Computed values

6R-TaSe2 / rev-vdW-DF2 / cell volume (hexagonal axes) 391.1 Å³ / number of atoms in the cell 18
trigonal MnAs2O6 [P-31m] / PET-OMat-S (machine-learned potential) / conventional cell volume (9 atoms) 98.85 Å³